DFT results

- TiSiC2 in P3m1: PBEsol volume of the conventional unit cell (4 atoms) 45.90 Å³
- Bi3SbS4Br4 in P1: HSE06+D3(BJ) volume of the conventional unit cell 314.1 Å³, number of atoms in the cell 12
- AcPu2N4 in Fd-3m: r2SCAN volume of the conventional unit cell 990.6 Å³, number of formula units Z 8, volume per atom 17.69 Å³
- TiTa5C6 in P-3m1: PET-OMat-S (machine-learned potential) volume of the conventional unit cell (12 atoms) 132.9 Å³
- CuAu-ordered InGaSb2: PBE volume of the conventional unit cell 132.8 Å³, number of formula units Z 1
- T1-phase NaNbO3: PBEsol volume of the conventional unit cell (40 atoms) 470.8 Å³, volume per atom 11.77 Å³
- NbMoS4 in Cm: PBE+D3(BJ) volume of the conventional unit cell 211.2 Å³, number of formula units Z 2
- C20H12CuN2O4 in C2/c: r²SCAN+rVV10 volume of the conventional unit cell (Z = 4) 1532 Å³, volume per atom 9.820 Å³
- Ga2TeSe2 in I41md: HSE06+D3 volume of the conventional unit cell 541.8 Å³, number of atoms in the cell 20
- Fe2CoIr in P4/mmm: r²SCAN+rVV10 volume of the conventional unit cell 49.64 Å³, number of atoms in the cell 4
- BeSi5C4N2 in P-4m2: r2SCAN volume of the conventional unit cell (12 atoms) 115.6 Å³
- Cu2TaNiTe4 in Fmm2: r²SCAN+rVV10 volume of the conventional unit cell 811.5 Å³, number of formula units Z 4
- Na16In2S7 in P4/mmm: r²SCAN+rVV10 volume of the conventional unit cell 582.0 Å³, number of atoms in the cell 25
- Cu2PbSTeSe in P21: r2SCAN volume of the conventional unit cell 301.8 Å³, number of formula units Z 2
- La4RhAgAu2 in R-3m: r2SCAN volume of the conventional unit cell (hexagonal axes, 24 atoms) 623.8 Å³
- Cr2Ru2O11 in P-1: r²SCAN+U+rVV10 volume of the conventional unit cell (15 atoms) 195.8 Å³